First-principles data

Y2Ni4SnGe3 (#115) was studied in r2SCAN, where its cell volume equals 165.4 Å³ and its number of formula units Z equals 1.
Within PBE+D3(BJ), As2Sb2SeTe5 (#6) is found to have a conventional cell volume of 282.6 Å³, a number of formula units Z of 1 and a volume per atom of 28.26 Å³.
Within LDA, rock-salt PbSe (Fm-3m) is found to have a unit-cell volume of 219.8 Å³ and a number of atoms in the cell of 8.
NaLi2Cu3O6 (#12) was studied in HSE06, where its cell volume V equals 243.1 Å³ and its number of formula units Z equals 2.
Within SCAN, Ta2W3Ti2 (#166) is found to have a cell volume (hexagonal axes) of 338.5 Å³ and a number of formula units Z of 3.
Within PET-OMat-S (machine-learned potential), In2CS (#115) is found to have a unit cell volume of 85.31 Å³, a number of formula units Z of 1 and a volume per atom of 21.33 Å³.
Within r2SCAN, Ba2CrRuO6 (#186) is found to have a unit-cell volume of 263.8 Å³, a number of formula units Z of 2 and a volume per atom of 13.19 Å³.
Within PBE, OsCu3Al4 (#229) is found to have a unit cell volume (16 atoms) of 214.9 Å³.
Within HSE06, CsFe2F6 (#74) is found to have a cell volume of 589.7 Å³, a number of atoms in the cell of 36 and a volume per atom of 16.38 Å³.
Within r2SCAN, NiTi2NbN5 (#8) is found to have a cell volume of 190.4 Å³ and a number of atoms in the cell of 18.
Within PBE, BaMg2Sb2 (#164) is found to have a unit-cell volume (5 atoms) of 165.3 Å³.
Within PBEsol, Ba4Na4Se3SF4 (#107) is found to have a volume of the unit cell of 741.1 Å³, a number of formula units Z of 2 and a volume per atom of 23.16 Å³.
Ag10AlCd (#12) was studied in r2SCAN, where its unit-cell volume equals 415.9 Å³ and its number of formula units Z equals 2.
Within r2SCAN+rVV10, Ca2OTe (#129) is found to have a conventional cell volume of 180.9 Å³, a number of formula units Z of 2 and a volume per atom of 22.61 Å³.
Within r2SCAN, ZrRhCuGa (F-43m) is found to have a unit cell volume (16 atoms) of 245.4 Å³.
Within PBEsol, AgGaSeTe (I212121) is found to have a conventional cell volume of 431.6 Å³, a number of formula units Z of 4 and a volume per atom of 26.97 Å³.
Ba2SbBr (#166) was studied in r2SCAN (remark: doubtful: two programs disagree under PBEsol), where its unit cell volume (hexagonal axes, 12 atoms) equals 512.8 Å³.
Cu4In2SnSb (#6) was studied in PBEsol, where its cell volume V equals 140.7 Å³ and its number of formula units Z equals 1.
Within MACE-MPA-0 (machine-learned potential), ordered Mg0.25Cd0.25Zn0.5 (#65) is found to have a unit cell volume of 149.5 Å³ and a number of atoms in the cell of 8.
Within r2SCAN, Ag4Pt2GaGe (#187) is found to have a unit cell volume (Z = 1) of 140.7 Å³ and a volume per atom of 17.59 Å³.
sodium iodide (#65) was studied in r2SCAN+D4 (remark: doubtful: it relaxed to a cell whose proportions differ from the given one's by over 8%), where its volume of the unit cell (Z = 2) equals 142.7 Å³.
Within PET-OMat-S (machine-learned potential), Ni3Cu2 (#166) is found to have a unit cell volume (hexagonal axes, Z = 3) of 166.8 Å³.
Sr6SeTe5 (#12) was studied in MACE-MPA-0 (machine-learned potential), where its unit cell volume equals 882.8 Å³ and its number of atoms in the cell equals 24.
Within r2SCAN, CsAgBi2O4 (#12) is found to have a unit cell volume of 364.0 Å³ and a number of formula units Z of 2.
Rb2SnO2F2 (I4/mmm) was studied in r2SCAN, where its volume of the unit cell (14 atoms) equals 235.8 Å³.
ordered Mg0.5Zn0.5Se (#8) was studied in HISS, where its cell volume equals 390.4 Å³, its number of atoms in the cell equals 16 and its volume per atom equals 24.40 Å³.
Within SevenNet-l3i5 (machine-learned potential), magnesium germanium nitride (#156) is found to have a volume of the conventional unit cell (4 atoms) of 49.22 Å³.
Within PET-OMat-S (machine-learned potential), AgSbTe (#62) is found to have a volume of the conventional unit cell of 407.8 Å³, a number of formula units Z of 4 and a volume per atom of 33.99 Å³.
Ag2ZnCl4 (I-4) was studied in PBEsol+D3(BJ), where its unit cell volume (14 atoms) equals 315.3 Å³.
AuHg2AlS4 (#121) was studied in SOGGA11-X, where its cell volume equals 384.9 Å³ and its number of formula units Z equals 2.
Ca3MgF8 (Immm) was studied in LDA, where its volume of the conventional unit cell (24 atoms) equals 337.2 Å³.
Within r2SCAN, Ni5PtSe8 (#216) is found to have a conventional cell volume (56 atoms) of 1011 Å³.